Simulation summary

Ga2GeS (I-42d)
functional: DFT-r2SCAN
electronic permittivity by r2SCAN: 11.11

Ni3CuZn4 (I4/mmm)
functional: DFT-r2SCAN
resistivity times mean free path along worst axis: 11.8 ×10⁻¹⁶ Ω m²

BeCdSi2As4 (I-4), electron carriers
functional: r²SCAN + SOC
highest power factor over relaxation time (with a coefficient of at least 100 microvolt per K, 300 K): 16 ×10¹⁰ W/(m K² s)

Cs3In2I5Br2 (I4/mmm)
functional: r²SCAN+rVV10
states at the Fermi level per eV per atom of its element (In 5s): 0.38
states at the Fermi level per eV per atom of its element (In 5p): 0.094
states at the Fermi level per eV per atom of its element (I 5p): 0.12
states at the Fermi level per eV per atom of its element (Br 4p): 0.070